DFT results

Sr2SCl2 [R-3m]; PET-OMat-S+D3(BJ) (machine-learned potential); cell volume (hexagonal axes): 440.0 Å³; number of atoms in the cell: 15
As2Ni4Sr [#65]; r²SCAN; cell volume: 224.7 Å³; number of atoms in the cell: 14
Na2Nb4O11 [C2/m]; r²SCAN+rVV10; cell volume (34 atoms): 485.7 Å³; volume per atom: 14.28 Å³
Bi2O6SnSr [#146]; HSE; cell volume (hexagonal axes): 475.1 Å³; number of atoms in the cell: 30
2H-WS2 [P63/mmc]; DFT-LDA; cell volume (6 atoms): 102.5 Å³; volume per atom: 17.08 Å³
CoGa4Sc5 [#123]; r²SCAN; cell volume: 180.8 Å³; number of atoms in the cell: 10
β-SO3 [P21/c]; r²SCAN+rVV10; cell volume (Z = 4): 214.4 Å³
O2Ti3 [#167]; r²SCAN; cell volume (hexagonal axes): 333.0 Å³; number of atoms in the cell: 30
Au2Cu2InSb [#44]; PET-MAD-S 1.6 (machine-learned potential); cell volume (Z = 2): 216.4 Å³
CdCu2O3 [Pmmn]; MACE-MPA-0 (machine-learned potential); cell volume: 151.9 Å³; number of formula units Z: 2; volume per atom: 12.66 Å³
Br2Cl2MnNa2 [#25]; r²SCAN; cell volume (Z = 2): 369.7 Å³
CsSe2V [#2]; r²SCAN+rVV10; cell volume: 264.1 Å³; number of formula units Z: 2
ordered CsPbI0.5Cl1.5Br [#69]; GGA-PBEsol; cell volume (40 atoms): 1569 Å³
Ca2H6Ir [#225]; GGA-PBEsol; cell volume (Z = 4): 367.6 Å³
BGa3N3P [#156]; optB88-vdW; cell volume: 94.80 Å³; number of atoms in the cell: 8; volume per atom: 11.85 Å³
Al2BaF8 [#12]; r²SCAN; cell volume: 302.3 Å³; number of atoms in the cell: 22
NiO4V [#13]; r²SCAN; cell volume (12 atoms): 111.0 Å³
Cu2HgSnSeTe3 [Ama2]; PET-OMat-S (machine-learned potential); cell volume (32 atoms): 950.5 Å³
TiNbWZn [P4mm]; r²SCAN; cell volume: 64.44 Å³; number of atoms in the cell: 4
orthorhombic CsPbBr3 [Pnma]; PET-MAD-S 1.6 (machine-learned potential); cell volume (20 atoms): 769.4 Å³
elpasolite Cs2NaYBr6 [Fm-3m]; GGA-PBEsol; cell volume: 1415 Å³; number of formula units Z: 4; volume per atom: 35.37 Å³
CsBrF2 [P63/mmc]; GGA-PBEsol; cell volume (Z = 2): 245.4 Å³
HfLu2O4S [#36]; r²SCAN; cell volume (Z = 4): 440.6 Å³
Cs3CuGe4 [#59]; MACE-MPA-0 (machine-learned potential); cell volume (Z = 2): 583.9 Å³